Simulation summary

formula; space group; method; cell volume V (hexagonal axes, Z = 3) [Å³]
CaAg₄In₂; R3̄m; r2SCAN; 459.5